DFT results

1. La5Ga4 (space group C2/m): r2SCAN resistivity times mean free path along worst axis 46.6 ×10⁻¹⁶ Ω m²
2. Al3 Ir2 La1 (space group P6/mmm): r2SCAN resistivity times mean free path along worst axis 31.7 ×10⁻¹⁶ Ω m²
3. Ag2 Au2 Zn7 (space group C2/m): r2SCAN resistivity times mean free path along worst axis 12.0 ×10⁻¹⁶ Ω m²
4. Ba4 In5 (space group P63/mmc): r2SCAN resistivity times mean free path along worst axis 78.4 ×10⁻¹⁶ Ω m², spin polarisation of current 15 %
5. Mg1 Zn12 (space group I4/mmm): r2SCAN resistivity times mean free path along worst axis 12.5 ×10⁻¹⁶ Ω m²
6. La4Ag3Si (space group P4/mmm): r2SCAN resistivity times mean free path along worst axis 34.2 ×10⁻¹⁶ Ω m², spin polarisation of current -12 %
7. Ag1 Ga4 Rh1 Y2 (space group Amm2): r2SCAN resistivity times mean free path along worst axis 22.0 ×10⁻¹⁶ Ω m²
8. Y2RuAg (space group P4/mmm): r2SCAN resistivity times mean free path along worst axis 13.1 ×10⁻¹⁶ Ω m²
9. Y4GaSb (space group C2/c): r2SCAN resistivity times mean free path along worst axis 57.9 ×10⁻¹⁶ Ω m², spin polarisation of current 9 %
10. Ca2Pd3Sb (space group R-3m): r2SCAN resistivity times mean free path along worst axis 20.1 ×10⁻¹⁶ Ω m²
11. Mn2 V9 (space group C2/m): r2SCAN resistivity times mean free path along worst axis 8.88 ×10⁻¹⁶ Ω m²
12. V3CoNi2 (space group P4/mmm): r2SCAN resistivity times mean free path along worst axis 15.1 ×10⁻¹⁶ Ω m²
13. Sc5 Sn6 Ti5 (space group Amm2): r2SCAN resistivity times mean free path along worst axis 52.8 ×10⁻¹⁶ Ω m², spin polarisation of current -7 %
14. Cr7 Ti6 (space group R-3m): r2SCAN resistivity times mean free path along worst axis 24.8 ×10⁻¹⁶ Ω m², spin polarisation of current -13 %
15. Ag2 Pd1 Pt3 (space group P-3m1): r2SCAN resistivity times mean free path along worst axis 24.7 ×10⁻¹⁶ Ω m², spin polarisation of current 9 %
16. Sc5Rh6Sn (space group Cmmm): r2SCAN resistivity times mean free path along worst axis 29.7 ×10⁻¹⁶ Ω m²
17. As1 In2 Sr1 (space group Amm2): r2SCAN+rVV10 resistivity times mean free path along worst axis 33.8 ×10⁻¹⁶ Ω m²
18. Nb3AuGa2 (space group Cmmm): r2SCAN resistivity times mean free path along worst axis 25.8 ×10⁻¹⁶ Ω m²
19. Ag1 Au1 Pd4 (space group Cmmm): r2SCAN resistivity times mean free path along worst axis 11.6 ×10⁻¹⁶ Ω m²
20. Ba5In2Sn5 (space group C2/m): r2SCAN resistivity times mean free path along worst axis 155 ×10⁻¹⁶ Ω m²
21. B2 Co1 Fe1 La1 (space group I-4m2): r2SCAN resistivity times mean free path along worst axis 26.4 ×10⁻¹⁶ Ω m²
22. Ga1 La4 Rh3 (space group Pmm2): r2SCAN resistivity times mean free path along worst axis 34.5 ×10⁻¹⁶ Ω m²
23. O6 Pd1 Rb1 Te1 (space group P312): r2SCAN resistivity times mean free path along worst axis 626 ×10⁻¹⁶ Ω m², spin polarisation of current -100 %
24. Ca2 Ge1 In1 (space group Amm2): r2SCAN resistivity times mean free path along worst axis 169 ×10⁻¹⁶ Ω m²